CuIn5Se4S4 (F-43m) | r2SCAN | volume of the unit cell (Z = 4): 1341 Å³